Computed values

Crystal; Space group; System; Theory; Remark; Result
tetragonal CeCoSi(001); P4/nmm, tetragonal; -; r²SCAN; -; WF 2.21 eV
cubic LiZrPtAl; F-43m, cubic; -; HSE06; -; "calculated min. direct gap 2.21 eV; calculated band gap with SOC 1.73 eV; calculated lowest direct bandgap including spin-orbit interaction 2.13 eV"
hexagonal ScAu2Zn3; P6/mmm, hexagonal; -; r²SCAN; -; "CIELAB lightness 75; CIELAB a* 1; b* 0.00; chroma in the CIE L*a*b* colour space 1"
ordered Hf0.5Zr0.5O2; Pc, monoclinic; Mg_Hf-H_i complex, an ordered alloy; HSE06; the host may rearrange around Mg_Hf–H_i(+1); "metastable donor level (+1/0) above Ev 1.26 eV; metastable donor level (+1/0) below Ec 4.32 eV"
aragonite-type SrCO3(201); -; -; r²SCAN; -; specific surface energy 0.59 J/m2
hexagonal Li10N3Cl; P-6m2, hexagonal; -; r2SCAN shifted to the HSE06 gap; -; "RI at 589 nm (polarization ⊥ c) 2.15; refractive index at 589 nm for light polarized along c 2.14"
trigonal Rb3KCd2H8; P-3m1, trigonal; -; r²SCAN; -; me* 0.54 mₑ
tetragonal RuIrGa2; P4/mmm, tetragonal; -; PBEsol; -; "polycrystalline shear modulus in the Voigt-Reuss-Hill approximation 103.1 GPa; isotropic Young's modulus in the Voigt–Reuss–Hill (VRH) scheme 270.3 GPa; C11 375.3 GPa; C12 169.4 GPa; C13 173.8 GPa; C33 364.5 GPa"